Computed values

Within DFT (r2SCAN), cubic ScZrCuZn intermetallic in F-43m, #216 is found to have an energy above hull of 54 meV/atom, a cohesive energy of 4.01 eV/atom, a states at Fermi level of 0.70 per eV per atom, an unenhanced Sommerfeld coefficient of 6.56 mJ/(mol K²) and a density of 6.18 g/cm³.
trigonal yttrium copper zinc arsenide (YCuZnAs2) in P3m1, #156 was studied in DFT (r2SCAN), where its isochoric heat capacity (50 K) equals 43.5 J/(mol K), its isochoric heat capacity (100 K) equals 87.0 J/(mol K), its isochoric heat capacity (200 K) equals 113.0 J/(mol K), its isochoric heat capacity (298 K) equals 119.0 J/(mol K), its isochoric heat capacity (600 K) equals 123.5 J/(mol K) and its isochoric heat capacity (1000 K) equals 124.0 J/(mol K).
Within DFT (r2SCAN), Sc4Ta2Ga3C3 in C2/c is found to have an energy above hull of 25 meV/atom, a cohesive energy of 6.01 eV/atom, a states at Fermi level of 0.35 per eV per atom, an unenhanced Sommerfeld coefficient of 9.8 mJ/(mol K²), a density of 6.87 g/cm³ and a formation energy with spin-orbit coupling of -0.731 eV/atom.
hexagonal CaMg2Cu3 intermetallic in P63/mmc, #194 was studied in DFT (r2SCAN), where its energy above hull equals 101 meV/atom, its cohesive energy equals 2.89 eV/atom, its states at Fermi level equals 0.38 per eV per atom, its unenhanced Sommerfeld coefficient equals 5.40 mJ/(mol K²) and its density equals 4.30 g/cm³.